Task: estimate the PBEsol result for Al7GaP2As6 (Imm2).
Answer: unit cell volume 712.0 Å³ and number of formula units Z 2

Q: What does PBEsol give for ordered SnTe₀.₅Se₀.₅ (No. 123)?
A: The unit cell volume (4 atoms) is 114.7 Å³.

Task: estimate the LDA result for Hf₂Pd₂LiAg (No. 38).
Answer: unit cell volume 195.9 Å³ and number of atoms in the cell 12

Q: What does PBE give for ErCo₂Pb₇ (No. 139)?
A: The unit cell volume (20 atoms) is 512.6 Å³.

Q: What does PBEsol give for Ni₃Sn₂In₂ (No. 12)?
A: The unit cell volume (14 atoms) is 244.5 Å³.

Task: estimate the rSCAN result for Y2AsPO8 (I-4m2).
Answer: unit cell volume (24 atoms) 300.1 Å³ and volume per atom 12.51 Å³

Task: estimate the PET-MAD-S 1.6 (machine-learned potential) result for wurtzite InP (P63mc).
Answer: unit cell volume 102.9 Å³ and number of formula units Z 2

Task: estimate the PBE result for Hf10MnSn7 (P-31m).
Answer: unit cell volume (Z = 1) 382.3 Å³

Task: estimate the PBEsol result for L12 niobium trialuminide.
Answer: unit cell volume 62.39 Å³, number of atoms in the cell 4 and volume per atom 15.60 Å³

Task: estimate the rev-vdW-DF2 result for Y2SiI2 (R-3m).
Answer: unit cell volume (hexagonal axes, 15 atoms) 476.2 Å³

Q: What does PET-MAD-S 1.6+D3(BJ) (machine-learned potential) give for α-MgCl2 (R-3m)?
A: The unit cell volume (hexagonal axes, Z = 3) is 199.2 Å³.

Task: estimate the r2SCAN result for Cd₂SnGeSb₄ (No. 40).
Answer: unit cell volume 1076 Å³ and number of atoms in the cell 32

Q: What does r2SCAN+U give for 2H-barium nickel trioxide?
A: The unit cell volume (Z = 2) is 132.1 Å³.

Q: What does r2SCAN give for Cd₂GeSiP₄ (No. 82)?
A: The unit cell volume is 349.0 Å³, the number of atoms in the cell is 16 and the volume per atom is 21.81 Å³.

Task: estimate the PBEsol result for rock-salt TaC (Fm-3m).
Answer: unit cell volume 87.52 Å³, number of formula units Z 4 and volume per atom 10.94 Å³

Q: What does r2SCAN give for LaScPd₂Ge₂ (No. 164)?
A: The unit cell volume is 119.6 Å³ and the number of atoms in the cell is 6.